DFT results

SrSnO₂ (space group Pmmn)
functional: evGW0 from r2SCAN
least direct gap by evGW0: 2.63 eV

Ca₃Al₂O₆ (tricalcium aluminate) (space group I4/mmm)
functional: evGW0 from r2SCAN
least direct gap by evGW0: 5.83 eV

Li2AlBS4 (space group I-4)
functional: evGW0 from r2SCAN
least direct gap by evGW0: 5.10 eV